First-principles data

crystal	symmetry	theory	cell volume per atom [Å^3/atom]
Al3LiRb2H12	No. 166	r²SCAN	11.5